r2SCAN predicts that TaNbC$_2$ (tantalum niobium carbide) (space group R3m) has an average volume per atom of 11 Å^3/atom.

PBEsol gives the (001) surface of RhIn$_3$Te (rhodium indium telluride) (space group Pnma) a surface energy of 0.2 J/m2.